Compound & Method & Work of separation [J/m²] & Shortest distance across [Å] & Interface dipole [eV] \\
\hline
tetragonal InGaSb2(112) [zincblende (110)] covered by tetragonal HgCdTe2(112) [zincblende (110)], coincidence cell 4 & r²SCAN+rVV10 & 0.91 & 2.68 & 0.14 \\